DFT results

monoclinic GaAsO4 (P2_1/c, #14) by r2SCAN+rVV10 -> unit cell volume 113.0 Å³, number of formula units Z 2
rhombohedral In2GaAlP4 (R3m, #160) by SevenNet-0+D3(BJ) (machine-learned potential) -> unit cell volume (hexagonal axes) 544.7 Å³, number of formula units Z 3, volume per atom 22.70 Å³
monoclinic ZrW2TiSi4 (Pm, #6) by PBEsol -> volume of the unit cell (8 atoms) 118.6 Å³, volume per atom 14.83 Å³
monoclinic Mn3Pt2Se8 (C2/m, #12) by r2SCAN -> unit-cell volume (26 atoms) 587.1 Å³
cubic RuNi (Pm-3m, #221) by LDA -> unit-cell volume (2 atoms) 23.35 Å³
orthorhombic Pt2RhCoAl4 (Cmmm, #65) by PBEsol -> unit cell volume (Z = 2) 212.9 Å³
tetragonal La2AlRuS6 (P4/mmm, #123) by LDA -> cell volume V (Z = 1) 192.4 Å³
trigonal Cd3ZnTe4 (P3m1, #156) by HISS -> unit cell volume 265.6 Å³, number of formula units Z 1, volume per atom 33.20 Å³